Calculated properties

| Formula | Space group | Method | Result |
|---|---|---|---|
| PtLi2Sb | F-43m | HSEsol | volume of the unit cell (Z = 4) 242.9 Å³; volume per atom 15.18 Å³ |
| Pd2Rh3Mo3 | Immm | DFT-r2SCAN | volume of the unit cell (16 atoms) 233.0 Å³ |
| Bi10YPbOSe8 | Cm | r2SCAN+rVV10 | cell volume 1251 Å³; number of atoms in the cell 42; volume per atom 29.78 Å³ |
| Zn3Hg3STe5 | P3m1 | DFT-PBEsol | unit cell volume 356.5 Å³; number of formula units Z 1 |
| AgPdYGe2 | I-4m2 | DFT-HSE06 | volume of the conventional unit cell (Z = 2) 188.1 Å³; volume per atom 18.81 Å³ |
| Au2MgF8 | C2/m | BEEF-vdW | unit cell volume 338.6 Å³; number of atoms in the cell 22 |
| SnSc16Ca7Se32 | C2/m | HSEsol | unit-cell volume (Z = 2) 2776 Å³ |
| C2Cl16Si6 | P-1 | r2SCAN+D3(BJ) | unit cell volume (Z = 1) 586.7 Å³ |
| Mo3HfCN3 | P4mm | DFT-r2SCAN | cell volume V 84.82 Å³; number of formula units Z 1 |
| AlGaZn2 | C2/m | DFT-r2SCAN | volume of the unit cell (8 atoms) 123.9 Å³; volume per atom 15.49 Å³ |
| GaLaSi | I41md | DFT-r2SCAN | volume of the conventional unit cell (12 atoms) 269.3 Å³ |
| W2Ni2Si3Ge | P4mm | DFT-r2SCAN | unit-cell volume 103.7 Å³; number of formula units Z 1; volume per atom 12.96 Å³ |